At the rev-vdW-DF2 level, Ge2SbGaTe5 [P3m1] shows a volume of the conventional unit cell of 254.5 Å³ and a number of formula units Z of 1.
At the HSE06 hybrid DFT level, MoPt3 [P6_3/mmc] shows a conventional cell volume of 120.4 Å³ and a number of formula units Z of 2.
At the PET-OMAD-S+D3(BJ) (machine-learned potential) level, 3R-MoSe2 [R3m] shows a cell volume V (hexagonal axes, 9 atoms) of 167.4 Å³.
At the r2SCAN meta-GGA level, PdRhO2 delafossite shows a cell volume (hexagonal axes) of 144.4 Å³ and a number of formula units Z of 3.
According to MACE-MPA-0 (machine-learned potential), Ga4Al2SbAs5 [P3m1] has a unit cell volume (12 atoms) of 294.4 Å³.
At the r2SCAN meta-GGA level, Na4WO5 [I4] shows a volume of the unit cell of 248.3 Å³ and a number of atoms in the cell of 20.
According to DFT (PBE), Pd5Cu2 [C2/m] has a unit-cell volume (14 atoms) of 202.4 Å³.
At the PET-OMat-S (machine-learned potential) level, NaTlS [P3m1] shows a conventional cell volume (3 atoms) of 87.06 Å³.
According to rVV10, Ta2W2Se6TeS [Cm] has a unit cell volume of 539.7 Å³ and a number of formula units Z of 2.
According to r²SCAN+U, NbMoO2F4 [C2/m] has a cell volume V of 519.4 Å³ and a number of formula units Z of 4.
According to PBE0, Ag2CuPO4 [P1] has a volume of the conventional unit cell (Z = 1) of 107.0 Å³.
According to DFT (PBEsol), GaInO3 [R3c] has a conventional cell volume (hexagonal axes) of 331.9 Å³ and a number of atoms in the cell of 30.
At the r²SCAN+rVV10 level, SbTeSe3 [P-1] shows a cell volume of 282.6 Å³ and a number of formula units Z of 2.
At the DFT (PBE) level, In2CS [R3m] shows a unit cell volume (hexagonal axes) of 260.1 Å³ and a number of atoms in the cell of 12.
At the r2SCAN meta-GGA level, Hf5Pd3 [P4/mmm] shows a unit cell volume of 152.6 Å³ and a number of atoms in the cell of 8.
According to MACE-MPA-0 (machine-learned potential), Pb3SnTeS3 [P4/mmm] has a unit cell volume of 229.5 Å³ and a number of atoms in the cell of 8.
According to PET-OMat-S (machine-learned potential), Hg3STe2 [P3m1] has a unit cell volume of 201.4 Å³ and a number of formula units Z of 1.
At the DFT (PBEsol) level, Na3LiH4 [Pm-3m] shows a cell volume V of 99.15 Å³ and a number of formula units Z of 1.
According to r2SCAN meta-GGA, K3Gd(BH4)6 [P2_1/c] has a unit cell volume (68 atoms) of 716.0 Å³.
At the r2SCAN meta-GGA level, CsV4C4 [Cmmm] shows a volume of the unit cell (18 atoms) of 271.6 Å³.
According to SevenNet-l3i5 (machine-learned potential), Li2CaAg2P2 [R-3m] has a unit cell volume (hexagonal axes, 21 atoms) of 372.0 Å³.
At the DFT (PBEsol) level, Lu3Ru2Zn4 [C2/m] shows a unit cell volume (Z = 2) of 316.0 Å³.
According to r2SCAN meta-GGA, HfTi5Ge4 [P4/m] has a volume of the unit cell of 164.6 Å³ and a number of atoms in the cell of 10.
According to AM05, ZrO2 [P42/nmc] has a unit cell volume of 66.98 Å³, a number of formula units Z of 2 and a volume per atom of 11.16 Å³.